C28H28Cl6Fe2N4O2S2 (P-1) / r2SCAN+rVV10 / principal EFG component Vzz at the S site 20.2 ×10²¹ V/m² / EFG asymmetry (S) 0.81 / magnitude of the S quadrupole coupling constant 34.0 MHz / position of the highest-frequency peak in the sulfur NQR spectrum 18.8 MHz
SrI2 (Pnma) / r2SCAN+rVV10 / principal EFG component Vzz at the Sr site -1.60 ×10²¹ V/m² / EFG asymmetry (Sr) 0.98 / magnitude of the Sr quadrupole coupling constant 11.8 MHz / position of the highest-frequency peak in the strontium NQR spectrum 1.81 MHz
Ti2W4Al3C3 (C2/c) / r²SCAN / principal EFG component Vzz at the Ti site 2.24 ×10²¹ V/m² / EFG asymmetry (Ti) 0.35 / magnitude of the Ti quadrupole coupling constant 13.4 MHz / position of the highest-frequency peak in the titanium NQR spectrum 2.83 MHz
KCuF6 (R-3m) / r²SCAN / principal EFG component Vzz at the K site 1.23 ×10²¹ V/m² / EFG asymmetry (K) 0.00 / magnitude of the K quadrupole coupling constant 1.80 MHz / position of the highest-frequency peak in the potassium NQR spectrum 0.900 MHz / principal EFG component Vzz at the Cu site 0.147 ×10²¹ V/m² / EFG asymmetry (Cu) 0.00
Co3Be2Si (P-3m1) / r²SCAN / principal EFG component Vzz at the Be site 0.01 ×10²¹ V/m² / principal EFG component Vzz at the Si site 0.11 ×10²¹ V/m² / EFG asymmetry (Si) 0.00
Rb2ThI2Cl4 (I4/mmm) / r2SCAN+rVV10 / principal EFG component Vzz at the Cl site 0.45 ×10²¹ V/m² / EFG asymmetry (Cl) 0.99 / magnitude of the Cl quadrupole coupling constant 0.893 MHz / position of the highest-frequency peak in the chlorine NQR spectrum 0.515 MHz
Hf2Zn2Al (Cmmm) / r²SCAN / principal EFG component Vzz at the Hf site -18.9 ×10²¹ V/m² / EFG asymmetry (Hf) 0.20 / magnitude of the Hf quadrupole coupling constant 1540 MHz / position of the highest-frequency peak in the hafnium NQR spectrum 329 MHz / principal EFG component Vzz at the Zn site 3.85 ×10²¹ V/m² / EFG asymmetry (Zn) 0.50
C11H12ClN (P2_1) / r2SCAN+rVV10 / principal EFG component Vzz at the N site 2.24 ×10²¹ V/m² / EFG asymmetry (N) 0.11 / magnitude of the N quadrupole coupling constant 1.11 MHz / position of the highest-frequency peak in the nitrogen NQR spectrum 0.861 MHz / principal EFG component Vzz at the Cl site -4.02 ×10²¹ V/m² / EFG asymmetry (Cl) 0.15
Y2Mg3In3 (Pmmm) / r²SCAN / principal EFG component Vzz at the Y site 1.74 ×10²¹ V/m² / EFG asymmetry (Y) 0.38
TmCuPb (P63mc) / r²SCAN / principal EFG component Vzz at the Cu site -0.36 ×10²¹ V/m² / EFG asymmetry (Cu) 0.00 / magnitude of the Cu quadrupole coupling constant 1.94 MHz / position of the highest-frequency peak in the copper NQR spectrum 0.969 MHz / principal EFG component Vzz at the Pb site 14.2 ×10²¹ V/m² / EFG asymmetry (Pb) 0.00
Ag2GeO4 (Fddd) / r²SCAN / principal EFG component Vzz at the Ag site 6.45 ×10²¹ V/m² / EFG asymmetry (Ag) 0.27 / principal EFG component Vzz at the Ge site -3.02 ×10²¹ V/m² / EFG asymmetry (Ge) 0.94 / magnitude of the Ge quadrupole coupling constant 14.3 MHz / position of the highest-frequency peak in the germanium NQR spectrum 2.21 MHz
Mn2Pt3Cu3 (Pmmm) / r²SCAN / principal EFG component Vzz at the Mn site 2.22 ×10²¹ V/m² / EFG asymmetry (Mn) 0.51 / magnitude of the Mn quadrupole coupling constant 17.7 MHz / position of the highest-frequency peak in the manganese NQR spectrum 5.08 MHz
BaPdGaSn (R3m) / r²SCAN / principal EFG component Vzz at the Sn site -3.33 ×10²¹ V/m² / EFG asymmetry (Sn) 0.00
Rh3CuB2 (Ibam) / r²SCAN / principal EFG component Vzz at the Cu site -2.76 ×10²¹ V/m² / EFG asymmetry (Cu) 0.11 / magnitude of the Cu quadrupole coupling constant 14.7 MHz / position of the highest-frequency peak in the copper NQR spectrum 7.34 MHz / principal EFG component Vzz at the B site 0.10 ×10²¹ V/m² / EFG asymmetry (B) 0.07
SrSnS3 (R-3) / r2SCAN+rVV10 / principal EFG component Vzz at the S site -9.96 ×10²¹ V/m² / EFG asymmetry (S) 0.84 / magnitude of the S quadrupole coupling constant 16.7 MHz / position of the highest-frequency peak in the sulfur NQR spectrum 9.29 MHz
Ba2MgPt4Zn3 (P-4m2) / r²SCAN / principal EFG component Vzz at the Ba site -1.63 ×10²¹ V/m² / EFG asymmetry (Ba) 0.95 / magnitude of the Ba quadrupole coupling constant 9.31 MHz / position of the highest-frequency peak in the barium NQR spectrum 5.31 MHz / principal EFG component Vzz at the Mg site 0.70 ×10²¹ V/m² / EFG asymmetry (Mg) 0.00
CsUNb2O8 (P-3m1) / r2SCAN+U / principal EFG component Vzz at the Cs site -2.97 ×10²¹ V/m² / EFG asymmetry (Cs) 0.00 / magnitude of the Cs quadrupole coupling constant 0.247 MHz / position of the highest-frequency peak in the cesium NQR spectrum 0.053 MHz / principal EFG component Vzz at the Nb site -0.39 ×10²¹ V/m² / EFG asymmetry (Nb) 0.00
Rb2SrGeBr6 (P21/c) / r2SCAN+rVV10 / principal EFG component Vzz at the Rb site -1.48 ×10²¹ V/m² / EFG asymmetry (Rb) 0.13 / magnitude of the Rb quadrupole coupling constant 4.78 MHz / position of the highest-frequency peak in the rubidium NQR spectrum 2.39 MHz / principal EFG component Vzz at the Sr site 0.77 ×10²¹ V/m² / EFG asymmetry (Sr) 0.42
SrCaPd2Zn (Imm2) / r²SCAN / principal EFG component Vzz at the Sr site -4.64 ×10²¹ V/m² / EFG asymmetry (Sr) 0.90 / magnitude of the Sr quadrupole coupling constant 34.2 MHz / position of the highest-frequency peak in the strontium NQR spectrum 5.31 MHz / principal EFG component Vzz at the Ca site 2.19 ×10²¹ V/m² / EFG asymmetry (Ca) 0.86
Ca2Ni6As5 (I4/mmm) / r²SCAN / principal EFG component Vzz at the Ca site -0.54 ×10²¹ V/m² / EFG asymmetry (Ca) 0.00 / magnitude of the Ca quadrupole coupling constant 0.535 MHz / position of the highest-frequency peak in the calcium NQR spectrum 0.115 MHz
Cr4SiSe8 (F-43m) / r²SCAN / principal EFG component Vzz at the Cr site -0.53 ×10²¹ V/m² / EFG asymmetry (Cr) 0.11 / magnitude of the Cr quadrupole coupling constant 1.91 MHz / position of the highest-frequency peak in the chromium NQR spectrum 0.958 MHz / principal EFG component Vzz at the Si site 0.041 ×10²¹ V/m² / EFG asymmetry (Si) 0.00
Fr2EuF4 (I4/mmm) / r²SCAN / principal EFG component Vzz at the Fr site -9.77 ×10²¹ V/m² / EFG asymmetry (Fr) 0.00 / principal EFG component Vzz at the Eu site -2.55 ×10²¹ V/m² / EFG asymmetry (Eu) 0.00 / magnitude of the Eu quadrupole coupling constant 55.6 MHz / position of the highest-frequency peak in the europium NQR spectrum 16.7 MHz
CdIn4I6 (P4/mnc) / r2SCAN+rVV10 / principal EFG component Vzz at the Cd site -6.71 ×10²¹ V/m² / EFG asymmetry (Cd) 0.00 / principal EFG component Vzz at the In site 1.57 ×10²¹ V/m² / EFG asymmetry (In) 0.68 / magnitude of the In quadrupole coupling constant 29.4 MHz / position of the highest-frequency peak in the indium NQR spectrum 4.71 MHz
LaYPd4Sn2 (P-6m2) / r²SCAN / principal EFG component Vzz at the Sn site 14.2 ×10²¹ V/m² / EFG asymmetry (Sn) 0.00